Computed values

[r2SCAN, harmonic] Ga4 O7 Pb1 (C2/c): first phonon band gap edge ratio from r2SCAN (upper/lower, 1 when there is no gap) = 1.1, zero-point energy EZP from r2SCAN phonons = 65.4 meV per atom, S_vib(298 K, r2SCAN) = 270 J/(mol K)
[r²SCAN] Si2 Th1 (P6/mmm): energy above the convex hull = 0.0 meV per atom, cohesive energy of the solid = 5.72 eV/atom, density of states at the Fermi energy = 0.43 per eV per atom, bare Sommerfeld coefficient = 3.03 mJ/(mol K²), volumetric mass density = 7.81 g cm⁻³, spin-orbit-corrected formation energy per atom = -0.626 eV/atom; vs expt.: density 7.828 g/cm³ (hexagonal, X-ray), formation enthalpy -174.1 kJ/mol (hexagonal, 298 K)